First-principles data

Q: What does r2SCAN give for Hf3CoIrCuAl3 in P-6?
A: The Hf 5d PDOS per atom integrated over occupied states is 3.1, the mean energy of the filled hafnium 5d states measured from the Fermi level is -2.78 eV, the Co 3d PDOS per atom integrated over occupied states is 7.8, the mean energy of the filled cobalt 3d states measured from the Fermi level is -2.14 eV, the Ir 5d PDOS per atom integrated over occupied states is 8.0 and the mean energy of the filled iridium 5d states measured from the Fermi level is -3.43 eV.

Q: What does r2SCAN give for InGaSn5 in P4/mmm?
A: The In 5s PDOS per atom integrated over occupied states is 1.5, the mean energy of the filled indium 5s states measured from the Fermi level is -4.38 eV, the In 5p PDOS per atom integrated over occupied states is 1.6, the mean energy of the filled indium 5p states measured from the Fermi level is -4.30 eV, the Ga 4s PDOS per atom integrated over occupied states is 1.3 and the mean energy of the filled gallium 4s states measured from the Fermi level is -5.92 eV.